Simulation summary

Crystal	Space group	Theory	Remark	Result
Co₆TiSi₆	P6/mmm	DFT-PBEsol	-	net magnetic moment 0.46 μB/formula unit
AgCo₂Zr	P4/nmm	DFT-r2SCAN	the magnetic order is undecided	total magnetic moment 0.00 μB per formula unit
RuY₂O₅	P2₁/c	DFT-r2SCAN	the magnetic order is undecided	magnetic moment per formula unit 2.0 μB
AgCoGdB₂	I4̄m2	rSCAN	another spin order may be lower	magnetic moment 8.44 μB per formula unit
NaScTi2O6	P21/m	DFT-r2SCAN	-	net moment 0.00 μB/formula unit
Ni₂CoP₂	R3̄m	r2SCAN+rVV10	the magnetic order is undecided	net moment per formula unit 0.00 μB
LiClO₄	Pnma	DFT-r2SCAN	-	magnetic moment 0.00 μB per formula unit
FeSO4	Pnma	rev-vdW-DF2	in its own antiferromagnetic order	net moment per formula unit 0.00 μB
Ru₂ThSiC	Cmcm	DFT-PBEsol	-	total moment μ_tot 0.00 μB per formula unit
MnBaPF	P4/nmm	DFT-PBEsol	other calculations of this phase find no net moment	total spin moment 1.30 μB per formula unit
PbZnCa	P6₃mc	DFT-r2SCAN	-	net moment 0.00 μB/formula unit
ZnAg₂Y₂	Immm	r2SCAN+rVV10	the magnetic order is undecided	net moment 0.46 μB/formula unit
W₁₇VSe₃₆	P6̄m2	HSE06+D3	-	M_tot per f.u. 0.33 Bohr magnetons
Li3CuBr3Cl	P3m1	DFT-r2SCAN	-	magnetic moment per formula unit 0.00 μB
Rh₅Ge₃	P3̄m1	DFT-r2SCAN	-	magnetic moment per formula unit 0.00 μB
Sr2CoSi2O7	P-421m	r2SCANh	-	total spin moment 0.00 μB/formula unit